Computed values

According to HSE06 + SOC, electrons in BiRhO3 in Pnma, #62 has a Seebeck coefficient at 900 K and a carrier concentration of 1e+18 cm⁻³ of -760 μV K⁻¹, a Seebeck coefficient at 900 K and a carrier concentration of 1e+19 cm⁻³ of -563 μV K⁻¹, a Seebeck coefficient at 900 K and a carrier concentration of 1e+20 cm⁻³ of -366 μV K⁻¹ and a Seebeck coefficient at 900 K and a carrier concentration of 1e+21 cm⁻³ of -186 μV K⁻¹. According to r2SCAN with HSE06 band edges, the point defect V_F in SrYF5 in C2/c, #15 (site 8f at 0.24 0.46 0.6) (remark: further charges may be stable) has a ZPL position for hole capture by a center of charge 0 of 7.40 eV, a ⟨ħω⟩ (h⁺ capture, initial q = 0) of 36 meV and a PL peak position for radiative hole capture by the 0 charge state of 5.38 eV. At the r2SCAN and r2SCAN+rVV10 level, Sb2TeS2 in R3m (remark: signs depend on the cell's orientation) shows an electro-optical coefficient r51 of -19.0 pm/V, an electro-optical coefficient r22 of -9.90 pm/V, an electro-optical coefficient r33 of -9.85 pm/V and an electro-optical coefficient r13 of -1.27 pm/V. At the evGW0@r2SCAN level, LiTaS3 in Pnma, #62 shows a calculated band gap of 1.36 eV. According to DFT-LDA, Lu3RuGa2Zn3 in P-62m, #189 has a density of states within about 0.2 eV of the Fermi energy of 0.861 states/eV per atom. At the r2SCAN+rVV10 level, K4MnU3S12 in Im-3m, #229 shows a hull distance of 83 meV atom⁻¹, a cohesive energy of the solid of 4.48 eV per atom, a crystal density of 4.19 g/cm3 and a SOC-corrected formation energy of -1.395 eV per atom. At the r2SCAN+rVV10 level, SbOF3 in P-1, #2 shows a C11 of 24.8 GPa, a C12 of 15.8 GPa, a C13 of 17.6 GPa, a C22 of 74.1 GPa, a C23 of 32.8 GPa and a C33 of 69.4 GPa. According to r2SCAN with HSE06 band edges, the point defect Br_Se in CuBSe2 in Pna21, #33 (site 4a at 0.06 0.6 0.66) has a number of unpaired electrons per defect of charge +1 of 0.00, a number of unpaired electrons per defect of charge 0 of 1 and a number of unpaired electrons per defect of charge -1 of 0.00. According to r2SCAN+rVV10, the (100) face of Rb2AgVSe4 in Fddd, #70 (4.4 Å film) has a largest local magnetic moment (spin contribution) of 2.424 μB. According to HSE06 hybrid DFT, C10H18N2O6 in P21, #4 has a calculated Eg^dir of 4.33 eV and a bandgap calculated with spin–orbit coupling (SOC) of 4.33 eV. According to r2SCAN meta-GGA, the neutral point defect H_i in Li2HfF6 in P-31m, #162 (27-atom cell, from the pure elements) (remark: doubtful: the cell's symmetry or starting geometry may have kept it from a lower structure) has a ΔEf of 4.08 eV. According to r2SCAN+SOC, Ta2Nb2CN in P-3m1, #164 (on the lattice of Ta2Mo2CN) has a density of states within about 0.2 eV of the Fermi energy of 0.337 states/eV per atom.